Computed values

beta-platinum(II) iodide was studied in HSE, where its calculated Eg (direct) equals 2.01 eV, its calculated Eg^SOC equals 1.88 eV and its calculated smallest same-k valence-to-conduction gap with SOC equals 1.91 eV.
Within HSE, AcTaS4 in No. 141 is found to have a calculated Eg (direct) of 2.73 eV, a calculated Eg^SOC of 2.68 eV and a calculated smallest same-k valence-to-conduction gap with SOC of 2.74 eV.
Within HSE, W2MoTe6 in No. 187 is found to have a calculated Eg (direct) of 1.28 eV, a calculated Eg^SOC of 0.88 eV and a calculated smallest same-k valence-to-conduction gap with SOC of 0.90 eV.
Within HSE, cesium bismuth molybdate (CsBiMo2O8) in No. 49 is found to have a calculated Eg (direct) of 3.55 eV.
YAl3O6 in No. 15 was studied in HSE, where its calculated Eg (direct) equals 6.54 eV and its calculated Eg^SOC equals 6.25 eV.
MnSb2S4 in No. 12 was studied in HSE, where its calculated Eg (direct) equals 1.81 eV and its calculated Eg^SOC equals 1.66 eV. As measured, MnSb2S4 (phase not stated) has a band gap of 1.0 eV (600 to 750 K, thermal gap, electrical conductivity).
Within HSE, Na4Mg3H10 in No. 139 is found to have a calculated Eg (direct) of 4.25 eV and a calculated Eg^SOC of 4.02 eV.
Within HSE, NiPt(CN)6 in Fm-3m is found to have a calculated Eg (direct) of 6.13 eV and a calculated Eg^SOC of 6.07 eV.
Ba5O4(OH)2 in No. 164 was studied in HSE, where its calculated Eg (direct) equals 3.66 eV and its calculated Eg^SOC equals 3.63 eV.
Rb2AgAuBr6 in No. 139 was studied in HSE, where its calculated Eg (direct) equals 0.83 eV, its calculated Eg^SOC equals 0.73 eV and its calculated smallest same-k valence-to-conduction gap with SOC equals 0.86 eV.
Within r2SCAN+U, Cu2FeIrO4 in No. 164 is found to have a calculated Eg (direct) of 0.77 eV and a calculated Eg^SOC of 0.61 eV.
Within r2SCAN+rVV10, Na3I2Br in No. 71 is found to have a calculated Eg (direct) of 4.35 eV and a calculated Eg^SOC of 4.11 eV.
C9H9F3N4O4 in No. 2 was studied in HSE, where its calculated Eg (direct) equals 4.46 eV and its calculated Eg^SOC equals 4.34 eV.
strontium magnesium tungstate (Sr2MgWO6) in No. 225 was studied in GW (G0W0@r2SCAN), where its calculated Eg (direct) equals 4.99 eV, its renormalisation factor Z at the valence-band maximum equals 0.76, its quasi-particle pole strength at the conduction band bottom equals 0.81, its calculated Eg^SOC equals 4.88 eV and its calculated smallest same-k valence-to-conduction gap with SOC equals 4.90 eV. In experiments on Sr2MgWO6 (I4/m), the optical gap is 3.6 eV (onset of absorption, approximate).
Within r2SCAN+U, Ba2NiPdO5 in C2/m is found to have a calculated Eg (direct) of 1.31 eV.
RbV2AsO8 in No. 147 was studied in HSE, where its calculated Eg (direct) equals 4.30 eV and its calculated Eg^SOC equals 4.20 eV.
Within HSE, CsCdUI6 in No. 149 is found to have a calculated Eg (direct) of 2.12 eV.
C8H7NdO9 in P-1 was studied in HSE (remark: 4f levels left out), where its calculated Eg (direct) equals 6.07 eV.
Within HSE, BiCd2Cl7 in No. 4 is found to have a calculated Eg (direct) of 4.44 eV.
Within HSE, Hf2CoIrBi2 in No. 6 is found to have a calculated Eg (direct) of 0.85 eV, a calculated Eg^SOC of 0.77 eV and a calculated smallest same-k valence-to-conduction gap with SOC of 0.77 eV.
Rb2MnCr2Se6 in C2/m was studied in HSE, where its calculated Eg (direct) equals 0.72 eV.
Within HSE, RbErTe4 in No. 125 (remark: 4f levels left out) is found to have a calculated Eg (direct) of 1.56 eV, a calculated Eg^SOC of 0.58 eV and a calculated smallest same-k valence-to-conduction gap with SOC of 1.50 eV.
Within HSE, Rb3ErTm2Te6 in C2/m (remark: 4f levels left out) is found to have a calculated Eg (direct) of 2.70 eV.
Within HSE, barium gallate (BaGa2O4) in No. 182 is found to have a calculated Eg (direct) of 4.81 eV and a calculated Eg^SOC of 4.80 eV.